First-principles data

| formula | functional | remark | result |
|---|---|---|---|
| GaAs:Be ([Be] = 10^16.2 cm⁻³, growth temperature 900 °C, anion share 0) | Our DFT code (r²SCAN) | - | acceptor ionization energy EA 0.0202 eV; base-10 logarithm of the equilibrium solubility in cm⁻³ 19.88 |
| Mg/Sn co-doped 4H-SiC (N_Mg = 10^19.5 cm⁻³, N_Sn = 10^19.5 cm⁻³, T_growth = 2175 °C, anion share = 1) | VASP (PBEsol) | - | acceptor ionization energy EA 0.303 eV; supersaturation (μ − μ_sat) 1.26 eV |
| beryllium-doped GaAs containing 35 mol% AlAs, with a dopant concentration of 10^19 cm⁻³, grown at 875 °C and anion share 0.6 | HSE (33% exact exchange) with PBEsol spin-orbit shift | - | acceptor ionization energy EA 0.0349 eV |
| BP:Be ([Be] = 10^19.7 cm⁻³, growth temperature 1100 °C, anion share 0.29) | HSE (25% exact exchange, 33% in cubic BN) | - | acceptor ionization energy EA 0.0820 eV |
| CdTe with 50% ZnTe, doped with 10^18.2 cm⁻³ As, grown at 700 °C with anion share 0.1 | HSE (33% exact exchange) with PBEsol spin-orbit shift | - | acceptor ionization energy EA 0.0651 eV |
| WSe2:Ti ([Ti] = 10^19.6 cm⁻³, growth temperature 600 °C, anion share 0) | Our DFT code (r²SCAN) | - | acceptor ionization energy EA 0.213 eV; base-10 logarithm of the equilibrium solubility in cm⁻³ 17.83; supersaturation (μ − μ_sat) 0.607 eV |
| GaN with 15% AlN, doped with 10^15.3 cm⁻³ Mg, grown at 1250 °C with anion share 0.9 and 10^−2 bar of hydrogen, annealed at 800 °C | VASP (PBEsol) | hydrogen from H2 or its compound with the anion, whichever gives it the lower chemical potential | acceptor ionization energy EA 0.223 eV |
| WS2:Nb ([Nb] = 10^20.38 cm⁻³, growth temperature 1100 °C, anion share 0.75) | HSE06 with charged-cell correction | - | acceptor ionization energy EA 0.177 eV |
| GeO2 doped to 10^19 cm⁻³ with aluminum, grown at 800 °C in 10^0 bar of hydrogen with the anion chemical potential a fraction 1 of the way from the anion-poor to the anion-rich limit, and subsequently annealed at 750 °C | VASP (PBEsol with hybrid band edges) | hydrogen from H2 or its compound with the anion, whichever gives it the lower chemical potential | acceptor ionization energy EA 0.313 eV |
| AlN:Mg ([Mg] = 10^16 cm⁻³, growth temperature 750 °C, anion share 1) | VASP (PBEsol with hybrid band edges) | - | acceptor ionization energy EA 1.22 eV |
| boron-doped diamond (C) with [B] = 10^19.7 cm⁻³ grown at 1700 °C | HSE (25% exact exchange, 33% in cubic BN) | - | acceptor ionization energy EA 0.318 eV |
| MoS2:Ti ([Ti] = 10^15.7 cm⁻³, growth temperature 675 °C, anion share 1) | VASP (PBEsol with hybrid band edges) | - | acceptor ionization energy EA 0.361 eV; supersaturation (μ − μ_sat) -0.330 eV |
| magnesium-doped GaN containing 25 mol% AlN, with a dopant concentration of 10^16 cm⁻³, after growth in 10^0 bar of hydrogen at 950 °C and anion share 1 followed by annealing at 950 °C | VASP (PBEsol with hybrid band edges) | hydrogen from H2 or its compound with the anion, whichever gives it the lower chemical potential | acceptor ionization energy EA 0.702 eV |
| Cu2O, doped with 10^20.7 cm⁻³ N, grown at 1100 °C with anion share 0.6 and 10^−2 bar of hydrogen, annealed at 600 °C | VASP (PBEsol) | hydrogen from H2 or its compound with the anion, whichever gives it the lower chemical potential | acceptor ionization energy EA 0.145 eV; supersaturation (μ − μ_sat) 1.04 eV |
| arsenic-doped ZnTe containing 35 mol% CdTe, with a dopant concentration of 10^17.8 cm⁻³, grown at 800 °C and anion share 0.6 | HSE (33% exact exchange) with PBEsol spin-orbit shift | - | acceptor ionization energy EA 0.0600 eV |
| Al-doped 4H-SiC (10^20.35 cm⁻³) grown at 2000 °C with an anion share of 1 | HSE06 with charged-cell correction | - | acceptor ionization energy EA 0.213 eV |
| magnesium-doped 4H-SiC with a doping concentration of 10^16.7 cm⁻³, grown at 1800 °C, an anion share of 1 and a hydrogen pressure of 10^−1 bar | Our DFT code (r²SCAN) | hydrogen from H2 or its compound with the anion, whichever gives it the lower chemical potential | acceptor ionization energy EA 0.268 eV; supersaturation (μ − μ_sat) -0.105 eV |
| Cu2O, doped with 10^18.5 cm⁻³ Na and 10^20.5 cm⁻³ Ag, grown at 950 °C with anion share 1 | Our DFT code (r²SCAN) | - | acceptor ionization energy EA 0.145 eV; common logarithm of the compensating charge per cubic centimetre 16.55 |
| GaP, doped with 10^17.5 cm⁻³ C and 10^17.3 cm⁻³ S, grown at 1000 °C with anion share 0 | Our DFT code (r²SCAN) | - | acceptor ionization energy EA 0.0392 eV; base-10 logarithm of the equilibrium solubility in cm⁻³ 16.99; supersaturation (μ − μ_sat) 0.142 eV |
| CuGaS2 containing 10^20 Zn atoms/cm³, grown at 950 °C, anion richness 1 (0 = anion-poor, 1 = anion-rich) and copper share 1 | HSE (33% exact exchange) | - | acceptor ionization energy EA 0.0851 eV |
| GaN, doped with 10^16.65 cm⁻³ C, grown at 1050 °C with anion share 1 | VASP (PBEsol) | - | acceptor ionization energy EA 0.379 eV |
| sulfur-doped CuI containing 10 mol% CuBr, with a dopant concentration of 10^15 cm⁻³, grown at 180 °C and anion share 0.72 | HSE (33% exact exchange) with PBEsol spin-orbit shift | - | acceptor ionization energy EA 0.347 eV |
| magnesium-doped CuScO2 with a dopant concentration of 10^17.45 cm⁻³, annealed at 550 °C after growth at 775 °C, an anion share of 0.95, a copper share of 0 and a hydrogen partial pressure of 10^−0.5 bar | VASP (PBEsol) | hydrogen from H2 or its compound with the anion, whichever gives it the lower chemical potential | acceptor ionization energy EA 0.256 eV |
| MoTe2:Nb ([Nb] = 10^20.46 cm⁻³, growth temperature 800 °C, anion share 0.4) | HSE06 with charged-cell correction | - | acceptor ionization energy EA 0.108 eV |
| CuInSe2 containing 10^18 Li atoms/cm³, grown at 650 °C, anion richness 1 (0 = anion-poor, 1 = anion-rich) and copper share 0.75 | Our DFT code (r²SCAN) | - | acceptor ionization energy EA 0.0386 eV |
| CuAlS2, doped with 10^18.8 cm⁻³ Be, grown at 650 °C with anion share 1 and copper share 1 | VASP (PBEsol) | - | acceptor ionization energy EA 0.215 eV; common logarithm of the compensating charge per cubic centimetre 15.82; supersaturation (μ − μ_sat) -0.334 eV |